Calculated properties

When AlLa₅Te₄ in I4/m is calculated with r2SCAN+rVV10, the absorption of a small sphere in water (400 to 700 nm) is 19 μm²/μm³ and the absorption of a small sphere in water (700 to 1350 nm) is 12 μm²/μm³.
We ran DFT-r2SCAN on Ag₄Mg₃Zn₄ in I4/mmm and found that its absorption of a small sphere in water (400 to 700 nm) is 12 μm²/μm³ and its absorption of a small sphere in water (700 to 1350 nm) is 3.3 μm²/μm³.
We ran DFT-r2SCAN on AlCu₄La₂Zn₃ in P4̄m2 and found that its absorption of a small sphere in water (400 to 700 nm) is 26 μm²/μm³ and its absorption of a small sphere in water (700 to 1350 nm) is 3.7 μm²/μm³.
We ran DFT-r2SCAN on Nb₂Ni₂Rh in P4/mbm and found that its absorption of a small sphere in water (400 to 700 nm) is 7.0 μm²/μm³ and its absorption of a small sphere in water (700 to 1350 nm) is 3.9 μm²/μm³.
When AgZr₅ in P4/mmm is calculated with DFT-r2SCAN, the absorption of a small sphere in water (400 to 700 nm) is 16 μm²/μm³ and the absorption of a small sphere in water (700 to 1350 nm) is 4.2 μm²/μm³.
When InNi₄Zn₈ in I4/mmm is calculated with DFT-r2SCAN, the absorption of a small sphere in water (400 to 700 nm) is 15 μm²/μm³ and the absorption of a small sphere in water (700 to 1350 nm) is 5.1 μm²/μm³.
We ran DFT-r2SCAN on B₄TaTi in P6/mmm and found that its absorption of a small sphere in water (400 to 700 nm) is 18 μm²/μm³ and its absorption of a small sphere in water (700 to 1350 nm) is 5.4 μm²/μm³.
We ran DFT-r2SCAN on Ag₂AuLa₃ in Cmmm and found that its absorption of a small sphere in water (400 to 700 nm) is 29 μm²/μm³ and its absorption of a small sphere in water (700 to 1350 nm) is 7.4 μm²/μm³.